Computed values

Hf2TaW2C5 [C2/m] was studied in PET-OMat-S (machine-learned potential), where its volume of the conventional unit cell equals 228.1 Å³ and its number of formula units Z equals 2. Within DFT (r2SCAN), tetragonal zirconia [P4̄2₁m] is found to have a volume of the conventional unit cell of 133.1 Å³ and a number of atoms in the cell of 12. Within DFT (r2SCAN), WGeSi [I4mm] is found to have a volume of the conventional unit cell of 85.19 Å³, a number of formula units Z of 2 and a volume per atom of 14.20 Å³. orthorhombic CrNdS₃ [Pnma] was studied in DFT (r2SCAN), where its volume of the conventional unit cell (Z = 4) equals 384.0 Å³. cubic Cd₃Zr [Pm3̄m] was studied in DFT-PBEsol, where its volume of the conventional unit cell equals 82.13 Å³ and its number of atoms in the cell equals 4. Within r2SCAN+U, CsMnPuF6 [P312] is found to have a volume of the conventional unit cell of 197.1 Å³ and a number of atoms in the cell of 9. tetragonal Au₃Pd₃Nb₂Mg₄ [I4/mmm] was studied in PET-OMat-S (machine-learned potential), where its volume of the conventional unit cell equals 405.8 Å³ and its number of atoms in the cell equals 24. tetragonal Ag₃BaSi [I4mm] was studied in DFT (r2SCAN), where its volume of the conventional unit cell (Z = 2) equals 233.2 Å³ and its volume per atom equals 23.32 Å³. Within r2SCAN+U, UO2(OH) [I4/m] is found to have a volume of the conventional unit cell of 591.2 Å³ and a number of atoms in the cell of 40. Tl2AlGaSe4 [I-42m] was studied in MS0, where its volume of the conventional unit cell (16 atoms) equals 431.6 Å³. Within PBE+D3, tetragonal ADA (ammonium dihydrogen arsenate) is found to have a volume of the conventional unit cell of 453.6 Å³ and a number of formula units Z of 4. LiAlO2 [P41212] was studied in DFT-PBEsol, where its volume of the conventional unit cell (16 atoms) equals 167.7 Å³. Within DFT (r2SCAN), tetragonal LiB₂PN₄ [I4̄2m] is found to have a volume of the conventional unit cell (Z = 2) of 114.2 Å³ and a volume per atom of 7.140 Å³. Within DFT (r2SCAN), trigonal Zr₃₀In₅CBi₁₈ [P3̄1m] is found to have a volume of the conventional unit cell (Z = 1) of 1236 Å³. Within DFT-PBE, rhombohedral In₂CdPdLi₄ [R3m] is found to have a volume of the conventional unit cell (hexagonal axes, 24 atoms) of 429.8 Å³. Within PET-OMAD-S+D3(BJ) (machine-learned potential), rhombohedral BiSbSe₃ [R3m] is found to have a volume of the conventional unit cell (hexagonal axes) of 385.2 Å³ and a number of formula units Z of 3. orthorhombic TiNbHfN₃ [Imm2] was studied in DFT-PBEsol, where its volume of the conventional unit cell (12 atoms) equals 125.3 Å³ and its volume per atom equals 10.44 Å³. NaSi6 [Cmcm] was studied in MACE-MPA-0 (machine-learned potential) (remark: doubtful: it relaxed to a cell whose proportions differ from the given one's by over 8%), where its volume of the conventional unit cell equals 542.8 Å³ and its number of formula units Z equals 4. Mg3ZnO4 [Pm] was studied in DFT-PBEsol, where its volume of the conventional unit cell (8 atoms) equals 94.84 Å³. triclinic Dy₇CaNa₁₇Cl₄₀ [P1] was studied in r2SCAN+rVV10, where its volume of the conventional unit cell (65 atoms) equals 1719 Å³. Within DFT (r2SCAN), hexagonal Ca₂SrBa₃O₆ [P6̄2m] is found to have a volume of the conventional unit cell (Z = 1) of 211.4 Å³. monoclinic Ni₂Co₃O₈ [C2/m] was studied in DFT (r2SCAN), where its volume of the conventional unit cell (26 atoms) equals 239.6 Å³ and its volume per atom equals 9.217 Å³. Within r2SCAN+D3(BJ)-ATM+SOC, orthorhombic AlZn₂Cu₃ [Cmmm] is found to have a volume of the conventional unit cell of 149.0 Å³ and a number of formula units Z of 2. Within PET-MAD-S 1.6 (machine-learned potential), hexagonal Ge₃Sn₃P₂N₆ [P6̄] is found to have a volume of the conventional unit cell of 242.8 Å³ and a number of formula units Z of 1.